Computed values

## CoPSe (P21/c)
HSE06 results
cell volume V (12 atoms): 176.1 Å³

## InMgLa6 (Fm-3m)
r2SCAN results
cell volume V (Z = 4): 1063 Å³

## Cu2SrSiAs (I4mm)
LDA results
cell volume: 169.4 Å³
number of atoms in the cell: 10
volume per atom: 16.94 Å³

## B2 cobalt aluminide
r²SCAN-L results
unit cell volume (Z = 1): 22.58 Å³

## AgYTeSe (Cmm2)
r2SCAN results
unit cell volume (16 atoms): 433.9 Å³

## NiMg3O4 (Pm-3m)
SevenNet-0 (machine-learned potential) results
volume of the conventional unit cell (Z = 1): 76.52 Å³

## MnS2 (manganese disulfide) (P-1)
PBE+D3(BJ) results
conventional cell volume: 186.7 Å³
number of atoms in the cell: 12
volume per atom: 15.55 Å³

## A15 PtV3 (Pm-3n)
rev-vdW-DF2 results
conventional cell volume (Z = 2): 109.3 Å³
volume per atom: 13.66 Å³

## AlAg2NaH6 (Fm-3m)
PET-MAD-S 1.6 (machine-learned potential) results
conventional cell volume (Z = 4): 422.4 Å³

## In4SbP3 (P-43m)
r²SCAN+rVV10 results
conventional cell volume (8 atoms): 220.9 Å³

## stannite-type FeCu2GeS4
PBEsol results
conventional cell volume (16 atoms): 285.2 Å³
volume per atom: 17.83 Å³

## HgMgSe2 (P3m1)
PBE results
unit cell volume: 115.3 Å³
number of atoms in the cell: 4